Computed values

According to r²SCAN, the (10-3) surface of calcium pyroborate (Ca$_{2}$B$_{2}$O$_{5}$) [P2$_{1}$/c] (terminated by O (out of CaBO$_{4}$), with CaBO, CaBO$_{3}$ (out of CaBO$_{4}$) and CaBO$_{4}$ beneath) has a calculated surface band gap of 4.68 eV.
According to r2SCAN+rVV10, the (110) surface of C$_{8}$H$_{24}$Cl$_{4}$N$_{2}$Pb [Cmc2$_{1}$] (terminated by a half-occupied layer of H, with H (out of 3 H), H (out of H$_{2}$Cl), C, C (out of CCl), a half-occupied layer of H, H, a half-occupied layer of H, a half-occupied layer of H, C, Cl (out of CCl), C, H, HCl (out of H$_{2}$Cl), 2 H (out of 3 H), a half-occupied layer of H and Pb beneath) has a calculated surface band gap of 3.43 eV.
According to r²SCAN, the (110) surface of orthorhombic zinc silicon nitride [Pna2$_{1}$] (ZnN-terminated, with Zn beneath) has a calculated surface band gap of 1.68 eV.
According to r²SCAN, the (100) surface of Sc4C3 [I-43d] (ending in half a plane of C over 2 Sc) has a calculated surface band gap of 0.00 eV.
At the r²SCAN level, the (10-11) surface of Sr$_{6}$YSc(BO$_{3}$)$_{6}$ [R-3] (terminated by a half-occupied layer of ScO$_{2}$, with O beneath) shows a calculated surface band gap of 3.49 eV.
At the r²SCAN level, the (100) surface of AgPd(SO$_{4}$)$_{2}$ [C2/m] (O-terminated, with O and S beneath) shows a calculated surface band gap of 0.35 eV.